KTl2HoCl6 (potassium thallium holmium chloride) [R-3, rhombohedral] | r2SCAN+rVV10 (remark: 4f levels left out) | energy above hull: 36 meV/atom | density: 4.39 g/cm³ | formation energy with spin-orbit coupling: -2.009 eV/atom
La<sub>2</sub>O<sub>2</sub>Se(10-10) [P-3m1], terminated by a half-occupied layer of Se over LaO, from the bulk band edges | HSE06 | surface electron affinity: 2.48 eV
Mn<sub>2</sub>Au(001) [I4/mmm], terminated by Mn over Au | r2SCAN | outer atoms move out from slab middle (Mn): -0.08 Å
SrNb<sub>4</sub>O<sub>8</sub> [Cm] | r2SCAN | elastic constant (C11): 289 GPa | elastic constant (C12): 111 GPa | elastic constant (C13): 115 GPa | elastic constant (C22): 309 GPa | elastic constant (C23): 106 GPa | elastic constant (C33): 276 GPa
TaRh [P4/mmm] | r2SCAN | interband ε2 (3 eV): 20 | interband ε2 (5 eV): 13
Mg<sub>2</sub>GeSiN<sub>4</sub> [Pmn2<sub>1</sub>] | r2SCAN | gap slope with pressure: 40.4 meV/GPa | theoretical gap slope with log volume: -7.03 eV | theoretical least direct gap slope with log volume: -7.03 eV | hydrostatic bulk modulus: 174 GPa
Ni(AsF<sub>6</sub>)<sub>2</sub> [P-1] | r2SCAN+U+rVV10 | field gradient Vzz (Ni): -0.43 ×10²¹ V/m² | field gradient's asymmetry (Ni): 0.93 | quadrupole coupling size (Ni): 1.67 MHz | highest NQR line (Ni): 0.947 MHz | field gradient Vzz (As): 3.54 ×10²¹ V/m² | field gradient's asymmetry (As): 0.17
film of FeB-type ZrGe (110) on orthorhombic InI (111) | r2SCAN+rVV10 | shortest distance across: 2.86 Å | interface dipole: -0.159 eV
TlCeCu<sub>2</sub>F<sub>8</sub> [I422] | r2SCAN+U | mean Bader charge (Tl): 0.91 e | mean Bader charge (Ce): 2.46 e | mean Bader charge (Cu): 1.35 e | mean Bader charge (F): -0.76 e
TlAlSiO<sub>4</sub> [Pnma] | r2SCAN | hydrostatic bulk modulus: 50.9 GPa
K<sub>3</sub>Al<sub>2</sub>As<sub>3</sub> [P2<sub>1</sub>/m], Pr<sub>K</sub> center, 2e Wyckoff site, (x, y, z) = (0.03, 0.25, 0.15) | r2SCAN+rVV10 with HSE06 band edges (remark: further charges may be stable; 4f levels left out) | transition level above valence band (+2/+1): 1.21 eV | transition level below conduction band (+2/+1): 0.88 eV | transition level above valence band (+1/0): 1.61 eV | transition level below conduction band (+1/0): 0.48 eV
Pb<sub>4</sub>ZnS<sub>3</sub>Se<sub>2</sub> [I4mm] | PBEsol | formation energy: -0.48 eV/atom
In<sub>3</sub>Al<sub>2</sub>N<sub>4</sub>As [R3m], under biaxial strain of -3% in the (10-10) plane, other dimensions fixed | PET-OMat-S (machine-learned potential) | energy relative to the unstrained cell: 24.83 meV/atom | mean in-plane stress, positive in tension: -8.826 GPa
AgBSe<sub>2</sub> [I-42d], valence-band holes | r2SCAN with spin–orbit coupling | Seebeck coefficient at 300 K (doping 1e+18 per cm³): 566 μV/K | Seebeck coefficient at 300 K (doping 1e+19 per cm³): 377 μV/K | Seebeck coefficient at 300 K (doping 1e+20 per cm³): 221 μV/K | Seebeck coefficient at 300 K (doping 1e+21 per cm³): 100 μV/K
Ag2HgGeTe2S2 [Fmm2] | GW (G0W0 from HSE06) | theoretical least direct gap: 0.81 eV | quasiparticle weight at valence top: 0.76 | quasiparticle weight at conduction bottom: 0.78
In<sub>4</sub>As<sub>3</sub>P [P-43m], P<sub>In</sub> center | r2SCAN+rVV10 with HSE06 band edges (remark: further charges may be stable) | transition level above valence band (+2/+1): 0.56 eV | transition level below conduction band (+2/+1): 0.09 eV